Computed values

Ti4Fe3RuAl8 [P-43m] was studied in HSE06, where its heat of formation equals -0.23 eV atom⁻¹.

Within r²SCAN shifted to the HSE06 gap, Cu1 F9 Pd3 [Cc] is found to have a refractive index n (λ → ∞) of 2.00, a high-frequency relative permittivity of 3.99, an index of refraction n for 589 nm light of 2.26, a double refraction at long wavelengths of 0.155, a birefringence Δn at 589 nm of 0.234 and an absorption threshold for vertical transitions at α = 1 μm⁻¹ of 2.52 eV.